Formula  Space group  System  Theory  Remark  Result
ZnGaCr4Se8  F-43m  -  r²SCAN  -  E_above_hull 18 meV/atom; cohesion energy 3.56 eV/atom; electronic DOS g(E_F) 0.38 per eV per atom; unenhanced Sommerfeld coefficient γ 12.7 mJ/(mol K²); mass per unit volume 5.43 g/cm^3
Br4Cl2In2Pd  I4/mmm, No. 139  -1.5% uniaxial strain along [001]  PBEsol+DMFT  -  γ_el 2.529 mJ/(mol K²)
amorphous In35Zn26W20Sn19 oxide  -  -  r2SCAN+rVV10  a learned potential made the glass  vibrational entropy (300 K) 2.62 k_B per atom; vibrational zero-point energy 65.8 meV/atom
Ni2Pd  P-3m1, No. 164  -  PBEsol+DMFT  -  γ_el 73.41 mJ/(mol K²)
Co2IrNi  P-6m2, No. 187  -  PBEsol+DMFT  -  γ_el 47.04 mJ/(mol K²)
TiMo8  C2/m  (100) surface, 12.0 Å film  PBEsol+DMFT  -  γ_el 15.300 mJ/(mol K²)
C2O6PbRb  C2/c, No. 15  -  r²SCAN  -  E_above_hull 47 meV/atom; cohesion energy 5.07 eV/atom; electronic DOS g(E_F) 0.23 per eV per atom; unenhanced Sommerfeld coefficient γ 5.5 mJ/(mol K²); mass per unit volume 4.53 g/cm^3; formation energy E_f calculated with spin–orbit coupling (SOC) -1.457 eV/atom
CuPPtSe2  Cmc21, No. 36  -  r²SCAN  -  E_above_hull 20 meV/atom; cohesion energy 4.04 eV/atom; electronic DOS g(E_F) 0.08 per eV per atom; unenhanced Sommerfeld coefficient γ 0.90 mJ/(mol K²); mass per unit volume 8.03 g/cm^3; formation energy E_f calculated with spin–orbit coupling (SOC) -0.432 eV/atom
Ni3Sn with Co substituted for 4 of the 18 Ni atoms and Sb for 2 of the 6 Sn atoms  -  -  r²SCAN  it fails the test of stability  relative volume change upon formation from the pure elements -16.12 %; heat of formation -0.0621 eV/atom; ΔE vs. competing phases 0.0911 eV/atom
Rh2Te2IBr  Cm  -  r2SCAN+rVV10  -  entropy of lattice vibrations at 50 K 31.2 J/(mol K); entropy of lattice vibrations at 100 K 88.2 J/(mol K); entropy of lattice vibrations at 200 K 174.0 J/(mol K); entropy of lattice vibrations at 298 K 229.8 J/(mol K); entropy of lattice vibrations at 600 K 332.4 J/(mol K); entropy of lattice vibrations at 1000 K 408.0 J/(mol K)
GaMg3Y4  P4/mmm, No. 123  -  r²SCAN  -  E_above_hull 30 meV/atom; cohesion energy 3.31 eV/atom; electronic DOS g(E_F) 0.69 per eV per atom; unenhanced Sommerfeld coefficient γ 12.96 mJ/(mol K²); mass per unit volume 3.93 g/cm^3
Mn4O13Sr7  P21/c, No. 14  -  harmonic phonons (r2SCAN+U, with PBEsol+U's Born charges)  -  vibrational contribution to the entropy at T = 298 K from r2SCAN with a Hubbard U correction 557 J/(mol K); harmonic isochoric heat capacity at 298 K from r2SCAN with a Hubbard U correction 492 J/(mol K); lowest phonon frequency at cell-doubling wave vectors (r2SCAN+U, negative if imaginary) 46 cm-1; first phononic bandgap edge ratio f_upper/f_lower from r2SCAN+U (1 when there is no gap) 1.04; ω_max(Γ) (r2SCAN+U, no LO-TO splitting) 754 cm-1; frequency of the most unstable phonon mode from r²SCAN+U (negative, or 0 if all modes are stable) 0 cm-1
Y2C  P-3m1  -  r2SCAN+rVV10  -  E_above_hull 22 meV/atom; cohesion energy 5.87 eV/atom; electronic DOS g(E_F) 0.59 per eV per atom; unenhanced Sommerfeld coefficient γ 4.14 mJ/(mol K²); mass per unit volume 4.52 g/cm^3
Ba8BiP4  C2/m, No. 12  -  r2SCAN+rVV10  -  E_above_hull 113 meV/atom; cohesion energy 3.77 eV/atom; electronic DOS g(E_F) 0.18 per eV per atom; unenhanced Sommerfeld coefficient γ 5.3 mJ/(mol K²); mass per unit volume 3.80 g/cm^3; formation energy E_f calculated with spin–orbit coupling (SOC) -1.115 eV/atom
CoCuNaO4  P2/m, No. 10  -  r2SCAN+U  -  electronic DOS g(E_F) 0.41 per eV per atom; unenhanced Sommerfeld coefficient γ 6.79 mJ/(mol K²); mass per unit volume 4.62 g/cm^3
Ba2LaS3  P-3m1  -  r2SCAN+rVV10  -  E_above_hull 29 meV/atom; cohesion energy 5.41 eV/atom; electronic DOS g(E_F) 0.29 per eV per atom; unenhanced Sommerfeld coefficient γ 4.08 mJ/(mol K²); mass per unit volume 4.77 g/cm^3
Ge3Lu3Ni2  Cmcm, No. 63  -  r²SCAN  -  E_above_hull 0.0 meV/atom; cohesion energy 5.09 eV/atom; electronic DOS g(E_F) 0.29 per eV per atom; unenhanced Sommerfeld coefficient γ 5.44 mJ/(mol K²); mass per unit volume 10.05 g/cm^3
Cu5Ni6Sb  P2/m, No. 10  -  r²SCAN  -  E_above_hull 61 meV/atom; cohesion energy 4.14 eV/atom; electronic DOS g(E_F) 0.50 per eV per atom; unenhanced Sommerfeld coefficient γ 14.0 mJ/(mol K²); mass per unit volume 9.47 g/cm^3; formation energy E_f calculated with spin–orbit coupling (SOC) 0.020 eV/atom
Ti4InSiN2  P-6m2  -  PBEsol+DMFT  -  γ_el 13.088 mJ/(mol K²)
Al2Cr3Mn  P4mm, No. 99  -  r²SCAN  -  E_above_hull 49 meV/atom; cohesion energy 3.63 eV/atom; electronic DOS g(E_F) 0.44 per eV per atom; unenhanced Sommerfeld coefficient γ 6.24 mJ/(mol K²); mass per unit volume 5.37 g/cm^3
BeCd3Te4  P-43m, No. 215  -  r2SCAN, harmonic  -  ω_upper/ω_lower of the lowest phonon gap (r2SCAN, 1 if none) 2.25; ZPVE (r²SCAN) 25.3 meV/atom; entropy of lattice vibrations at 298 K at the r2SCAN level 339.2 J/(mol K)
BiIMgO6  P312, No. 149  -  r²SCAN  -  entropy of lattice vibrations at 50 K 15.3 J/(mol K); entropy of lattice vibrations at 100 K 47.7 J/(mol K); entropy of lattice vibrations at 200 K 114.3 J/(mol K); entropy of lattice vibrations at 298 K 174.6 J/(mol K); entropy of lattice vibrations at 600 K 307.8 J/(mol K); entropy of lattice vibrations at 1000 K 416.7 J/(mol K)
Al2Ni  I4/mmm, No. 139  -  r²SCAN  -  E_above_hull 59 meV/atom; cohesion energy 4.42 eV/atom; electronic DOS g(E_F) 0.37 per eV per atom; unenhanced Sommerfeld coefficient γ 2.64 mJ/(mol K²); mass per unit volume 4.19 g/cm^3
AsC2Nb4Si  P-6m2, No. 187  -  r²SCAN  -  E_above_hull 40 meV/atom; cohesion energy 6.74 eV/atom; electronic DOS g(E_F) 0.30 per eV per atom; unenhanced Sommerfeld coefficient γ 5.68 mJ/(mol K²); mass per unit volume 7.31 g/cm^3